## indium monoiodide in Cmcm, no. 63
r²SCAN + SOC results
intrinsic σ/τ at 600 K: 3.7e-05 ×10¹⁸ per Ω m s
intrinsic σ/τ at 900 K: 0.0037 ×10¹⁸ per Ω m s

## intermetallic Sr4AuZn3 in Pmm2, no. 25, -3% (001) biaxial strain
DFT (r2SCAN) results
longest Au bond length in the first coordination shell: 2.676 angstrom
relative change in the (001) interplanar spacing: 4.392 %

## intermetallic CeNi2Al5 in Immm, no. 71
DFT (r2SCAN) results
Ce 5d electron count per atom (filled states): 2.3
occupied Ce 5d band centre relative to EF: -2.46 eV
Ce 4f electron count per atom (filled states): 1.1
occupied Ce 4f band centre relative to EF: -0.48 eV
Ni 3d electron count per atom (filled states): 8.9
occupied Ni 3d band centre relative to EF: -2.50 eV

## MgTaAu6 in P4/mmm
BLYP results
formation enthalpy: -0.1 eV/atom